Simulation summary

The (001) facet of LuSn2 in Cmcm (film 8.5 angstroms in thickness) was studied in r2SCAN+SOC, where its workfunction equals 4.04 eV. The (110) facet of V3B2 in P4/mbm (terminated by B over V2B2) was studied in DFT (r2SCAN), where its workfunction equals 5.26 eV.